Task: estimate the r2SCAN+rVV10 result for Mg27S4Te23 [F-43m].
Answer: heat of formation -1.09 eV per atom

Q: What does r2SCAN+rVV10 shifted to the HSE06 gap give for TlTbTe2 [R-3m] (remark: 4f levels left out)?
A: The calculated optical absorption onset relative to E_g is 1.47 eV, the lowest photon energy with direct absorption coefficient α_dir ≥ 10 μm⁻¹ is 2.92 eV, the absorption coefficient at 589 nm from direct transitions is 0.029 per μm and the ideal solar cell efficiency for a 0.5 μm thick absorber with direct absorption only is 4.4 %.

Task: estimate the r2SCAN result for YCu2GaAl [Imm2].
Answer: bare intraband plasma frequency ħω_p 5.88 eV, smallest principal value of unscreened ħω_p 5.55 eV, energy of the lowest plasmon mode 14.29 eV, −Re(ε)/Im(ε) at a wavelength of 633 nm 0.80, solar absorptance α_s (opaque) 36 % and daylight transmission at 10 nm thickness 44 %

Task: estimate the Boltzmann equation in r2SCAN result for cubic perovskite CsCaF3 [Pm-3m].
Answer: r2SCAN BTE coherent share of κ_lat at 300 K 9.85 %, κ_L,max/κ_L,min at 300 K (r2SCAN, BTE) 1.00, lowest principal lattice thermal conductivity at 300 K from the phonon Boltzmann equation with r2SCAN force constants 2.90 W/(m K), mean phonon Γ/ω at 300 K (r2SCAN BTE) 4.76 % and r²SCAN-calculated mean κ_ph at 300 K 2.9 W/(m K)

Task: estimate the r2SCAN result for CoNi3Si4Y2 [P-4m2].
Answer: yttrium 4d occupation number per atom 2.3, occupied Y 4d band center relative to the Fermi level -2.94 eV, cobalt 3d occupation number per atom 7.9, occupied Co 3d band center relative to the Fermi level -2.12 eV, nickel 3d occupation number per atom 8.9 and occupied Ni 3d band center relative to the Fermi level -2.52 eV

Task: estimate the r2SCAN result for Co3GeNb2 [P63/mmc].
Answer: small-sphere absorption in water over the 400–700 nm range 12 μm²/μm³ and small-sphere absorption in water over the 700–1350 nm range 3.8 μm²/μm³

Task: estimate the r2SCAN result for Rh3Si4 [Pnma].
Answer: Fermi-level density of states 0.12 per eV per atom

Task: estimate the AM05 result for KTaO3 [Pm-3m].
Answer: compression modulus 200 GPa
Experiment gives it a bulk modulus of 235 GPa (cubic perovskite, adiabatic).

Task: estimate the r2SCAN result for Ag2Ge2Pr [I4/mmm].
Answer: ρλ along the worst axis 23.5 ×10⁻¹⁶ Ω m²

Q: What does r2SCAN give for HfIrTaTi3 [R3m]?
A: The calculated bandgap is 0.00 eV.

Task: estimate the r2SCAN result for a neutral Se vacancy in Ba11As4Se5 [C2] (Se-rich).
Answer: E_f 4.95 eV

Q: What does r2SCAN+rVV10 give for CsTaSiSe5 [P-1]?
A: The main component V_zz of the EFG tensor at Cs is 4.21 ×10²¹ V/m², the η_Q(Cs) is 0.55, the magnitude of C_Q(Cs) is 0.349 MHz, the highest pure quadrupole resonance frequency of cesium is 0.072 MHz, the main component V_zz of the EFG tensor at Ta is 7.93 ×10²¹ V/m² and the η_Q(Ta) is 0.44.

Q: What does r2SCAN give for BaScV2O8 [P-3m1]?
A: The ε_2^inter(3 eV) is 0.22 and the ε_2^inter(5 eV) is 3.1.

Q: What does LDA give for GePb6Sn [P3m1]?
A: The cell volume per atom is 34.5 Å³/atom.

Task: estimate the LDA result for Ca2LaP2 [R-3m] (remark: doubtful: it includes the strain energy of another functional's geometry).
Answer: heat of formation -1.14 eV per atom

Task: estimate the r2SCAN result for La5Ni2Zn [I4/mcm].
Answer: compression modulus 40 GPa

Q: What does r2SCAN give for Co5Ge3Mn [P63/mcm]?
A: The D_calc is 8.84 g/cm3, the energy above the lowest-energy combination of other phases is 149 meV per atom, the atomization energy per atom is 4.30 eV per atom and the DOS at the Fermi level is 0.39 per eV per atom.

Task: estimate the r2SCAN+U result for Cl4MgNi [Imma].
Answer: energy above hull (E_hull) 8 meV per atom and D_calc 2.89 g/cm3

Task: estimate the r2SCAN result for CoCuP2Zr4 [Pm].
Answer: minimum copper–phosphorus bond distance d_min 2.33 Å, minimum cobalt–phosphorus bond distance d_min 2.34 Å, minimum zirconium–cobalt bond distance d_min 2.63 Å and minimum zirconium–phosphorus bond distance d_min 2.68 Å

Task: estimate the r2SCAN result for Mg5Rh2Zn5 [C2/m].
Answer: main component V_zz of the EFG tensor at Rh -4.59 ×10²¹ V/m² and η_Q(Rh) 0.11

Task: estimate the r2SCAN result for Au6Ca2La [P6/mmm].
Answer: spectral reflectance R(λ) at 450 nm 39 %, spectral reflectance R(λ) at 550 nm 51 %, spectral reflectance R(λ) at 633 nm 51 % and spectral reflectance R(λ) at 650 nm 51 %

Q: What does r2SCAN+rVV10 shifted to the HSE06 gap give for Br2CuFRb [P21/m]?
A: The calculated optical absorption onset relative to E_g is 0.01 eV, the absorption coefficient at 589 nm from direct transitions is 0.00 per μm and the ideal solar cell efficiency for a 0.5 μm thick absorber with direct absorption only is 16.7 %.

Q: What does HSE06 give for W2MoSe4S2 [P3m1]?
A: The calculated minimum direct band gap is 0.74 eV, the calculated band gap including spin-orbit coupling is 0.47 eV and the calculated E_g^dir (with SOC) is 0.47 eV.

Task: estimate the r2SCAN result for F6FrNb [P42/mcm].
Answer: main component V_zz of the EFG tensor at Fr 5.78 ×10²¹ V/m², η_Q(Fr) 0.00, main component V_zz of the EFG tensor at Nb 1.38 ×10²¹ V/m², η_Q(Nb) 0.37, magnitude of C_Q(Nb) 10.7 MHz and highest pure quadrupole resonance frequency of niobium 1.76 MHz

Q: What does r2SCAN+rVV10 give for Ag2MgS4Sb [I-4]?
A: The Fermi-level density of states is 0.26 per eV per atom.

Q: What does r2SCAN give for AlB4Hf3 [Pmmm]?
A: The heat of formation is -0.84 eV per atom.

Task: estimate the r2SCAN+rVV10 result for a film of Pb(110) on SnO2(110), fit 3.
Answer: shortest interfacial contact distance 2.31 Å and interface dipole potential -2.09 eV

Q: What does r2SCAN give for Bi2Ir2TiZr [Pm]?
A: The DOS effective mass m_d* of the conduction band is 0.15 m₀, the effective density of states in the conduction band at 300 K is 1.5e+18 cm⁻³, the energy difference between the first and second conduction bands is 0.42 eV, the hole eff. mass is 0.73 m₀, the valence-band density-of-states effective mass is 2.1 m₀ and the valence band effective density of states N_v at 300 K is 7.5e+19 cm⁻³.

Task: estimate the SevenNet-l3i5 (machine-learned potential) result for Co3RhSc4 [P4/mmm].
Answer: cell volume per atom 15.7 Å³/atom

Q: What does r2SCAN+rVV10 give for Cl9Cs3Ge2Sn [P-3m1]?
A: The mean energy of the filled germanium 4s states measured from the valence band edge is -7.40 eV, the germanium 4p occupation number per atom is 1.6, the chlorine 3p occupation number per atom is 5.5 and the mean energy of the filled chlorine 3p states measured from the valence band edge is -4.27 eV.

Task: estimate the r2SCAN result for the (100) surface of AlTaO4 [I41md].
Answer: surface ionization potential 7.99 eV

Q: What does r2SCAN + SOC give for p-type carriers in Bi3O2S3 [I4/mmm] (remark: The undoped crystal's own electrons and holes change the coefficient by 10 μV/K or more up to 10¹⁹ per cm³ at 300 K, up to 10²⁰ at 600 K and up to 10²¹ at 900 K, and the second set's often at heavier doping and lower temperature too. Those values, of which some even have their sign reversed, hang on the gap, and on giving electrons and holes the same relaxation time. r2SCAN usually makes a gap too narrow. HSE06 gives these bands a gap of 0.36 eV)?
A: The Seebeck coefficient at 300 K and a carrier concentration of 1e+18 cm⁻³ is -174 μV K⁻¹, the Seebeck coefficient at 300 K and a carrier concentration of 1e+19 cm⁻³ is -1 μV K⁻¹, the Seebeck coefficient at 300 K and a carrier concentration of 1e+20 cm⁻³ is 209 μV K⁻¹ and the Seebeck coefficient at 300 K and a carrier concentration of 1e+21 cm⁻³ is 82 μV K⁻¹.